Nb₂Co₄Al₃ [#164] / BEEF-vdW (remark: another spin order may be lower) / net moment: 3.19 μB/formula unit
NbVC [#156] / r2SCAN / total magnetic moment: 0.00 μB per formula unit
Cu₂ZnGeSeS₃ [#8] / r²SCAN+rVV10 / magnetic moment: 0.00 μB per formula unit
LaAgCdAs2 [P3m1] / r²SCAN+rVV10 / magnetic moment: 0.00 μB/formula unit